According to HSE06, TiBr₂F in Immm, #71 has a computed energy band gap of an isolated layer of 2.62 eV.

At the r2SCAN level, FeRu4ZnGa2 in P4/mmm shows a Bader volume averaged over Fe sites of 10.0 Å^3, a Bader volume averaged over Ru sites of 16.0 Å^3, a Bader volume averaged over Zn sites of 10.3 Å^3 and a Bader volume averaged over Ga sites of 11.0 Å^3.

According to HSE06 on a learned potential's paths, La vacancy diffusion in LaSiP₃ in P2₁/c, #14 (ion charge: 3, path: the easiest) has a migration energy of 1.58 eV.

According to r2SCAN, ordered In₀.₅Al₀.₅P₀.₅As₀.₅ in Pmm2, #25 (biaxial ε∥ = +1%, (001) plane) has an energy difference ΔE with respect to the unstrained lattice of 1.564 meV per atom and a mean in-plane stress (negative in compression) of 1.037 GPa.

According to r2SCAN, zinc fluorotitanate in R3̄, #148 has a distance to the convex hull of 0.0 meV per atom, a crystal binding energy relative to isolated atoms of 4.71 eV atom⁻¹ and a density of 3.65 g/cm³.

According to HSE06, CdZn₂Mg₃Cl₆ in C2/m, #12 has a Cd–neighbour distance averaged over the 12 closest atoms of 4.023 Å and a Zn–neighbour distance averaged over the 12 closest atoms of 4.048 Å.

At the PBEsol level, AuSr₂As in R3m, #160 shows a shear sound speed (polycrystalline) of 1.611 km s⁻¹ and an elastic Debye temperature θD of 169.1 K.

At the r2SCAN+rVV10 level, americium(III) oxybromide in P4/nmm, #129 shows a phonon free energy Fph(50 K) of 35 meV per atom, a phonon free energy Fph(100 K) of 30 meV per atom, a phonon free energy Fph(200 K) of 9 meV per atom, a phonon free energy Fph(298 K) of -22 meV per atom, a phonon free energy Fph(600 K) of -159 meV per atom and a phonon free energy Fph(1000 K) of -400 meV per atom.